compound	symmetry	system	functional	remark	result
Mg2Ti3O8	P63mc	Al on Ti's site, in the growth that favours it most	r2SCAN with HSE06 band edges	further charges may be stable	E_form at the VBM (q = 0) 1.63 eV; E_form at the VBM (q = -1) 2.88 eV
YPSe₃S	P1̄, no. 2	Sᵢ, under the most favorable growth conditions for the defect	r2SCAN+rVV10 with HSE06 band edges	further charges may be stable	E_form at the VBM (q = +2) 0.49 eV; E_form at the VBM (q = +1) 0.73 eV; E_form at the VBM (q = 0) 0.86 eV; E_form at the VBM (q = -2) 5.83 eV